Crystal, Symmetry, Method, Remark, Result
Mg4SSe3, Pm-3m, optPBE-vdW, -, unit cell volume 161.6 Å³; number of formula units Z 1; volume per atom 20.20 Å³
ZrTa7Co2Ni2, No. 35, MACE-MPA-0 (machine-learned potential), -, unit cell volume 384.1 Å³; number of formula units Z 2
CaPbTe2, No. 129, r2SCAN+rVV10, -, volume of the conventional unit cell 266.0 Å³; number of atoms in the cell 8
Sr6CuSb2, No. 189, r2SCAN+rVV10, -, volume of the unit cell 324.8 Å³; number of formula units Z 1; volume per atom 36.09 Å³
Sr2ScSbO6, P21/c, r2SCAN meta-GGA, -, volume of the conventional unit cell (20 atoms) 260.6 Å³
DySiO, No. 166, r2SCAN meta-GGA, -, "cell volume (hexagonal axes, 18 atoms) 308.3 Å³; volume per atom 17.13 Å³"
Zr2TiGeO8, No. 82, r2SCAN+rVV10, -, unit cell volume 253.0 Å³; number of formula units Z 2
UFeRh2, No. 123, r2SCAN meta-GGA, -, cell volume (4 atoms) 63.24 Å³
TaIr5, Cmmm, mBEEF, -, unit cell volume (12 atoms) 168.9 Å³
TlAg7Al8S16, No. 82, r2SCAN meta-GGA, -, cell volume (Z = 2) 1396 Å³
Ca2CoPdZn, No. 44, DFT (PBEsol), -, unit cell volume 193.7 Å³; number of atoms in the cell 10
Nb3TiO8, No. 65, DFT (PBE), -, conventional cell volume 280.1 Å³; number of atoms in the cell 24
tetragonal BaTiO3, P4mm, rigid-ion Morse (force field), doubtful, conventional cell volume (Z = 1) 64.13 Å³
pentanickel tetraphosphide, No. 160, r2SCAN meta-GGA, -, "volume of the conventional unit cell (hexagonal axes, 54 atoms) 644.2 Å³"
AlBNP, No. 156, DFT (PBE), -, volume of the unit cell (4 atoms) 46.55 Å³; volume per atom 11.64 Å³
La2Pt3ZnSn4, No. 115, r2SCAN meta-GGA, -, unit-cell volume 227.6 Å³; number of formula units Z 1
In3AlO6, No. 146, DFT-LDA, -, conventional cell volume (hexagonal axes) 340.2 Å³; number of atoms in the cell 30
V7Pd, Pm-3, DFT (PBE), -, unit-cell volume (8 atoms) 110.2 Å³
Sc3Ru2Ir, No. 123, DFT-LDA, -, unit cell volume (6 atoms) 93.40 Å³
Mo3NbN4, No. 221, WC, -, cell volume (Z = 1) 81.69 Å³
Ag2IrBr6, No. 148, HSE06+D3(BJ), -, cell volume (hexagonal axes) 672.0 Å³; number of atoms in the cell 27
LaNi2P2, I4/mmm, HSE06 hybrid DFT, -, unit cell volume 151.1 Å³; number of atoms in the cell 10
arsenic telluride, No. 12, rVV10, -, conventional cell volume (Z = 2) 295.8 Å³
MnFeSn4, I422, r2SCAN meta-GGA, doubtful, volume of the conventional unit cell 240.6 Å³; number of atoms in the cell 12
IrAuSn4, No. 123, HSE06 hybrid DFT, -, volume of the conventional unit cell (6 atoms) 137.9 Å³
cubic BaZrO3, Pm-3m, DFT (PBEsol), -, volume of the conventional unit cell 74.56 Å³; number of atoms in the cell 5
Tl3Pb4, No. 139, r2SCAN meta-GGA, -, cell volume (14 atoms) 432.9 Å³
Ti2MoRu9, No. 164, DFT (PBEsol), -, unit-cell volume (Z = 1) 165.5 Å³
Mg3PdAl3Ge2, P-62m, revTPSS, -, unit cell volume (9 atoms) 155.6 Å³; volume per atom 17.29 Å³
Th3O4NH, No. 119, r2SCAN meta-GGA, -, volume of the conventional unit cell 264.8 Å³; number of atoms in the cell 18; volume per atom 14.71 Å³
RbPt2S3, R-3m, r2SCAN meta-GGA, -, "unit cell volume (hexagonal axes, 36 atoms) 880.7 Å³"
Ba2ErTaO6, No. 87, r2SCAN+rVV10, -, conventional cell volume 295.4 Å³; number of atoms in the cell 20